lead metaniobate (#12) was studied in RS-DDH, where its calculated E_g (direct) equals 4.505 eV. Within r²SCAN+rVV10, CaInI3 (#63) is found to have a calculated E_g (direct) of 3.249 eV.